| Compound | Space group | Case | Method | Remark | Result |
|---|---|---|---|---|---|
| YCd2 | #191 | - | LDA | - | lowest optical phonon at the zone centre (negative if imaginary) 69.47 cm⁻¹ |
| Ni4Nb2O9 | #158 | - | r2SCAN+U | the magnetic order is undecided | largest atomic moment 1.68 μB; magnetisation 0.00 T; lead of parallel spins over the best other order -7 meV per magnetic atom |
| CaV3O8 | #11 | - | r2SCAN | doubtful | mean electron mass 3.36 electron masses |
| Pt2PdCu3 | #123 | - | MACE-MPA-0 (machine-learned potential) | - | shear modulus (Hill average) 53.94 GPa; Young's modulus (Hill average) 145.2 GPa; elastic constant C11 245.7 GPa; elastic constant C12 86.45 GPa; elastic constant C13 146.9 GPa; elastic constant C33 169.3 GPa |
| nickel germanide (NiGe) | #129 | - | r2SCAN | - | unscreened plasma energy of free electrons 5.40 eV; least unscreened plasma energy over polarisations 5.27 eV; lowest plasmon 18.55 eV; plasmonic quality −ε1/ε2 at 633 nm 0.15; sunlight absorbed by an opaque piece 42 %; daylight through a 10 nm film 22 % |
| VCoGe | P-43m | - | PBEsol | - | volume 14.0 Å³ per atom |
| PbBi3O7 | C2221 | - | r2SCAN | - | energy of formation -1.10 eV per atom |
| CaGeF6 | #148 | calculated at 300 K | r2SCAN | - | lattice thermal conductivity (a) 1.6 W/(m K); lattice thermal conductivity (b) 1.6 W/(m K); lattice thermal conductivity (c) 2.3 W/(m K) |